Formula; Space group; Case; Theory; Remark; Result; experiment
copper metaborate; I-42d; using the r2SCAN-rVV10 relaxed structure; DFT-HSE06; on the structure from r²SCAN+rVV10; high-frequency dielectric constant ε∞ 3.15; -
SrAlGeH; P3m1; -; DFT-r2SCAN; -; "high-frequency dielectric constant ε∞ 11.4; lattice contribution to the static dielectric constant 6.17; optical index n 3.37; birefringence magnitude 0.416; below-bandgap Fresnel reflectance 0.295; electronic dipole polarizability 14.4 Å³ per formula unit"; -
Na2Zn(SeO4)2·2H2O; P-1; -; DFT-HSE06; -; "high-frequency dielectric constant ε∞ 2.61; optical index n 1.62; birefringence magnitude 0.051; below-bandgap Fresnel reflectance 0.056; electronic dipole polarizability 17.0 Å³ per formula unit"; -
Ba3Zn2P4; C2/m; -; DFT-HSE06; -; "high-frequency dielectric constant ε∞ 9.20; optical index n 3.03; birefringence magnitude 0.318; below-bandgap Fresnel reflectance 0.254; electronic dipole polarizability 40.1 Å³ per formula unit"; -
barium pyrovanadate; P-1; -; DFT-HSE06; -; "high-frequency dielectric constant ε∞ 3.27; optical index n 1.81; birefringence magnitude 0.049; below-bandgap Fresnel reflectance 0.083; electronic dipole polarizability 18.6 Å³ per formula unit"; -
cesium tetrachlorocobaltate; Pnma; -; DFT-HSE06; -; "high-frequency dielectric constant ε∞ 2.65; optical index n 1.63; birefringence magnitude 0.014; below-bandgap Fresnel reflectance 0.057; electronic dipole polarizability 19.0 Å³ per formula unit"; refractive index = 1.575 (least principal value)
elpasolite CLYC; -; -; r2SCAN and r2SCAN+rVV10; -; "high-frequency dielectric constant ε∞ 2.87; lattice contribution to the static dielectric constant 5.48; optical index n 1.69; birefringence magnitude 0.000; below-bandgap Fresnel reflectance 0.066; electronic dipole polarizability 25.6 Å³ per formula unit"; refractive index = 1.81 (at 305 nm)
Ho2ZnS4; Pnma; -; DFT-r2SCAN; -; "high-frequency dielectric constant ε∞ 5.51; lattice contribution to the static dielectric constant 7.92; optical index n 2.35; birefringence magnitude 0.014; below-bandgap Fresnel reflectance 0.162; electronic dipole polarizability 23.7 Å³ per formula unit"; -
Ba2YScO5; Cmc2_1; -; DFT-r2SCAN; -; "high-frequency dielectric constant ε∞ 3.95; lattice contribution to the static dielectric constant 14.9; optical index n 1.99; birefringence magnitude 0.051; below-bandgap Fresnel reflectance 0.109; electronic dipole polarizability 17.6 Å³ per formula unit"; -
CuAl5Se8; C2; -; DFT-HSE06; -; "high-frequency dielectric constant ε∞ 5.69; optical index n 2.39; birefringence magnitude 0.015; below-bandgap Fresnel reflectance 0.167; electronic dipole polarizability 48.7 Å³ per formula unit"; -
CsYbCl3; Pm-3m; -; r2SCAN and r2SCAN+rVV10; -; "high-frequency dielectric constant ε∞ 3.21; lattice contribution to the static dielectric constant 5.96; optical index n 1.79; birefringence magnitude 0.000; below-bandgap Fresnel reflectance 0.081; electronic dipole polarizability 15.6 Å³ per formula unit"; -
Ca2VN3; C2/c; -; DFT-HSE06; -; "high-frequency dielectric constant ε∞ 5.87; optical index n 2.42; birefringence magnitude 0.151; below-bandgap Fresnel reflectance 0.173; electronic dipole polarizability 12.4 Å³ per formula unit"; -
AgZnPS4; Pna2_1; -; DFT-r2SCAN; -; "high-frequency dielectric constant ε∞ 5.81; lattice contribution to the static dielectric constant 2.74; optical index n 2.41; birefringence magnitude 0.064; below-bandgap Fresnel reflectance 0.171; electronic dipole polarizability 21.5 Å³ per formula unit"; -
AgHg3SbO6; R-3c; -; DFT-r2SCAN; -; "high-frequency dielectric constant ε∞ 4.80; lattice contribution to the static dielectric constant 7.06; optical index n 2.19; birefringence magnitude 0.134; below-bandgap Fresnel reflectance 0.139; electronic dipole polarizability 22.6 Å³ per formula unit"; -
Sr3Cu2Sc2O5S2; I4/mmm; -; DFT-HSE06; -; "high-frequency dielectric constant ε∞ 4.73; optical index n 2.17; birefringence magnitude 0.103; below-bandgap Fresnel reflectance 0.137; electronic dipole polarizability 28.4 Å³ per formula unit"; -
PbTi3O7; P2_1/m; -; DFT-r2SCAN; -; "high-frequency dielectric constant ε∞ 5.94; lattice contribution to the static dielectric constant 43.8; optical index n 2.44; birefringence magnitude 0.088; below-bandgap Fresnel reflectance 0.175; electronic dipole polarizability 19.9 Å³ per formula unit"; -